amorphous Ca0.8Al0.2O1.1 on top of GaN was studied in r2SCAN with hybrid band edges (remark: a learned potential made the glass; this method failed a lab check: barrier for electrons), where its conduction band discontinuity ΔEc (positive if higher in Ca0.8Al0.2O1.1) equals 1.40 eV.

BiRuO5 (P-1) was studied in r2SCAN+rVV10, where its maximum magnetic moment on an individual atom equals 1.32 Bohr magnetons, its saturation magnetization equals 0.00 T and its FM stabilisation energy against the most favourable competing order equals -211 meV per magnetic atom.

Within r2SCAN+rVV10, AuLiI6 (P-1) is found to have an in-plane electron mass of 1.7 m₀, an electron DOS effective mass of 1.8 m₀, a 300 K effective density of conduction-band states NC of 6e+19 cm^-3, an energy offset of the second conduction band from the first of 0.90 eV, a hole effective mass mh* of 1.3 m₀ and a hole mass mh along the layers of 2.2 m₀.

CrAsO4 (Pnma) was studied in r2SCAN+U, where its modulus of rigidity (G) equals 66.7 GPa, its Young's modulus equals 166 GPa, its ν equals 0.25, its density ρ equals 4.70 g/cm3, its modulus of hydrostatic compression equals 104 GPa and its universal elastic anisotropy (AU) equals 0.83.

Pd2MgSb (Immm) was studied in HSE06 hybrid DFT, where its computed band gap equals 0.0 eV.

Within PET-MAD, by classical dynamics at 300 K, Be2CuPt (Fm-3m) (temperature: 1600) is found to have a linear thermal expansion coefficient at 300 K from molecular dynamics with a universal interatomic potential of 16.2 ppm/K.

Within r2SCAN meta-GGA, Ga2RhLa5 (Pbam) is found to have a ρλ product along the least favorable axis of 34.5 ×10⁻¹⁶ Ω m².

MoO3 (R3c) was studied in r2SCAN meta-GGA, where its longitudinal piezoelectric e constant maximised over direction equals 4.22 C/m², its maximum longitudinal piezoelectric strain coefficient equals 175 pC/N, its max. shear d coefficient equals 362 pC/N, its absolute hydrostatic piezoelectric constant dh equals 11.4 pC/N, its longitudinal piezoelectric g constant maximised over direction equals 179 mV m/N and its largest electromechanical coupling k_t² equals 65.4 %.

Within RPA+ on r2SCAN's orbitals, Si-vacancy-assisted migration of Si-site Se in diamond-cubic Si (neutral, unpaired electrons: 2) (remark: If the spin changes on the way, to 0 unpaired electrons, the barrier in r2SCAN could be as low as 2.00 eV; If the spin changes on the way, to 0 unpaired electrons, the barrier in HSE06 could be as low as 2.01 eV; The program warned of lost_moment; this method missed its lab check) is found to have an Em (3D) of 2.06 eV.

Pb3Si2Ge (Cm) was studied in HISS, where its atomic volume equals 29 A^3/atom.

An O vacancy (VO) in double perovskite UMgSr2O6 (site multiplicity 4, Wyckoff letter e, coordinates 0.18 0.21 0.46) was studied in r2SCAN with HSE06 band edges (remark: further charges may be stable), where its number of unpaired electrons in the +2 charge state equals 0.00 and its number of unpaired electrons in the +1 charge state equals 1.

Within r2SCAN+D4, AlTe3 (Ibam) is found to have an exfoliation energy per unit area of 14.7 meV/Å².